| Crystal | Symmetry | Method | Lowest optical phonon at the zone centre (negative if imaginary) [cm⁻¹] |
|---|---|---|---|
| SrPdTe | I41md, No. 109 | GGA-PBEsol | 46.57 |